DFT results

[HSE06 with spin–orbit coupling] monoclinic La2CrO6 (#15), n-type carriers (remark: The electrons are so heavy that they may hop rather than move in bands, which the calculation assumes): peak thermoelectric power factor per relaxation time at 300 K = 9.9 ×10¹⁰ W/(m K² s), peak thermoelectric power factor per relaxation time at 600 K = 14 ×10¹⁰ W/(m K² s)
[r2SCAN with spin–orbit coupling] Na2HPO4·H2O (P-1), electrons: peak thermoelectric power factor per relaxation time at 300 K = 3.0 ×10¹⁰ W/(m K² s), peak thermoelectric power factor per relaxation time at 600 K = 8.3 ×10¹⁰ W/(m K² s), peak thermoelectric power factor per relaxation time at 900 K = 15 ×10¹⁰ W/(m K² s)
[r2SCAN with spin–orbit coupling] RbGeIO6 (P312), electrons: peak thermoelectric power factor per relaxation time at 300 K = 3.5 ×10¹⁰ W/(m K² s), peak thermoelectric power factor per relaxation time at 600 K = 9.5 ×10¹⁰ W/(m K² s), peak thermoelectric power factor per relaxation time at 900 K = 16 ×10¹⁰ W/(m K² s)
[r2SCAN with spin–orbit coupling] tetradymite-type Sb2Te2Se, n-type carriers (remark: The undoped crystal's own electrons and holes change the coefficient by 10 μV/K or more up to 10¹⁸ per cm³ at 300 K, up to 10¹⁹ at 600 K and up to 10¹⁹ at 900 K, and the second set's often at heavier doping and lower temperature too. Those values, of which some even have their sign reversed, hang on the gap, and on giving electrons and holes the same relaxation time. r2SCAN usually makes a gap too narrow. HSE06 gives these bands a gap of 0.03 eV): peak thermoelectric power factor per relaxation time at 600 K = 37 ×10¹⁰ W/(m K² s), peak thermoelectric power factor per relaxation time at 900 K = 70 ×10¹⁰ W/(m K² s)
[HSE06 with spin–orbit coupling] BiIrSe (P213), holes: peak thermoelectric power factor per relaxation time at 300 K = 14 ×10¹⁰ W/(m K² s), peak thermoelectric power factor per relaxation time at 600 K = 35 ×10¹⁰ W/(m K² s), peak thermoelectric power factor per relaxation time at 900 K = 51 ×10¹⁰ W/(m K² s)
[r2SCAN with spin–orbit coupling] In2AlSb3 (I-4m2), holes (remark: The undoped crystal's own electrons and holes change the coefficient by 10 μV/K or more up to 10¹⁹ per cm³ at 900 K, and the second set's often at heavier doping and lower temperature too. Those values hang on the gap, and on giving electrons and holes the same relaxation time. r2SCAN usually makes a gap too narrow. HSE06 gives these bands a gap of 0.70 eV): max. power factor/τ (Seebeck magnitude ≥ 100 μV/K, T = 600 K) = 15 ×10¹⁰ W/(m K² s)
[HSE06 with spin–orbit coupling] 4M-yttrium fluoroselenide, n-type carriers: peak thermoelectric power factor per relaxation time at 300 K = 11 ×10¹⁰ W/(m K² s), peak thermoelectric power factor per relaxation time at 600 K = 23 ×10¹⁰ W/(m K² s), peak thermoelectric power factor per relaxation time at 900 K = 30 ×10¹⁰ W/(m K² s)
[r2SCAN with spin–orbit coupling] monoclinic Mg2Cd2Te3Se (#5), n-type carriers: peak thermoelectric power factor per relaxation time at 300 K = 1.6 ×10¹⁰ W/(m K² s), peak thermoelectric power factor per relaxation time at 600 K = 4.4 ×10¹⁰ W/(m K² s), peak thermoelectric power factor per relaxation time at 900 K = 7.9 ×10¹⁰ W/(m K² s)
[HSE06 with spin–orbit coupling] Bi2(CO3)3 (I213), holes: peak thermoelectric power factor per relaxation time at 300 K = 11 ×10¹⁰ W/(m K² s), peak thermoelectric power factor per relaxation time at 600 K = 24 ×10¹⁰ W/(m K² s), peak thermoelectric power factor per relaxation time at 900 K = 33 ×10¹⁰ W/(m K² s)
[HSE06 with spin–orbit coupling] monoclinic BiInSe2 (#12), hole carriers: peak thermoelectric power factor per relaxation time at 300 K = 2.1 ×10¹⁰ W/(m K² s), peak thermoelectric power factor per relaxation time at 600 K = 6.0 ×10¹⁰ W/(m K² s), peak thermoelectric power factor per relaxation time at 900 K = 9.0 ×10¹⁰ W/(m K² s)
[r2SCAN with spin–orbit coupling] rhombohedral K2LiAlH6 (#166), n-type carriers: peak thermoelectric power factor per relaxation time at 300 K = 2.8 ×10¹⁰ W/(m K² s), peak thermoelectric power factor per relaxation time at 600 K = 7.8 ×10¹⁰ W/(m K² s), peak thermoelectric power factor per relaxation time at 900 K = 14 ×10¹⁰ W/(m K² s)
[HSE06 with spin–orbit coupling] Y(CN2)F (P21/m), holes: peak thermoelectric power factor per relaxation time at 300 K = 9.2 ×10¹⁰ W/(m K² s), peak thermoelectric power factor per relaxation time at 600 K = 30 ×10¹⁰ W/(m K² s), peak thermoelectric power factor per relaxation time at 900 K = 49 ×10¹⁰ W/(m K² s)
[r2SCAN with spin–orbit coupling] rock-salt LaN (Fm-3m), holes (remark: The undoped crystal's own electrons and holes change the coefficient by 10 μV/K or more up to 10¹⁹ per cm³ at 300 K, up to 10²⁰ at 600 K and up to 10²⁰ at 900 K, and the second set's often at heavier doping and lower temperature too. Those values, of which some even have their sign reversed, hang on the gap, and on giving electrons and holes the same relaxation time. r2SCAN usually makes a gap too narrow. HSE06 gives these bands a gap of 0.65 eV): max. power factor/τ (Seebeck magnitude ≥ 100 μV/K, T = 300 K) = 15 ×10¹⁰ W/(m K² s)
[HSE06 with spin–orbit coupling] monoclinic InGa2AlO6 (#15), hole carriers: peak thermoelectric power factor per relaxation time at 300 K = 18 ×10¹⁰ W/(m K² s), peak thermoelectric power factor per relaxation time at 600 K = 28 ×10¹⁰ W/(m K² s), peak thermoelectric power factor per relaxation time at 900 K = 31 ×10¹⁰ W/(m K² s)
[r2SCAN with spin–orbit coupling] rhombohedral Ba3YScS6 (#167), hole carriers: peak thermoelectric power factor per relaxation time at 300 K = 12 ×10¹⁰ W/(m K² s), peak thermoelectric power factor per relaxation time at 600 K = 22 ×10¹⁰ W/(m K² s), peak thermoelectric power factor per relaxation time at 900 K = 28 ×10¹⁰ W/(m K² s)
[HSE06 with spin–orbit coupling] orthorhombic Mg3Ti2O7 (#36), hole carriers: peak thermoelectric power factor per relaxation time at 300 K = 9.7 ×10¹⁰ W/(m K² s), peak thermoelectric power factor per relaxation time at 600 K = 17 ×10¹⁰ W/(m K² s), peak thermoelectric power factor per relaxation time at 900 K = 22 ×10¹⁰ W/(m K² s)